Computed values

crystal  space group  theory  result
BeCdSn2P4  I-4, tetragonal  DFT-r2SCAN  electron-phonon contribution to the band gap temperature coefficient at 300 K (fixed lattice) -0.33 meV/K; zero-point vibrational correction to the bandgap without lattice expansion -66 meV; vibrational correction to the static bandgap at 300 K without lattice expansion -133 meV
BaGe7P12  R-3, rhombohedral  DFT-r2SCAN  rate of change of band-gap energy with temperature at 300 K -0.45 meV/K; energy gap shift due to zero-point motion -88 meV; band gap renormalization at 300 K -178 meV; Eg(300 K) − Eg(0 K) -90 meV; mean optical dielectric constant 11.40
GaSb  -  DFT-r2SCAN  implicit (volume expansion) part of the temperature derivative of the energy gap at 300 K -0.14 meV/K; lattice expansion contribution to the zero-point renormalization of the band gap -27 meV; band gap shift at 300 K due to zero-point and thermal lattice expansion -51 meV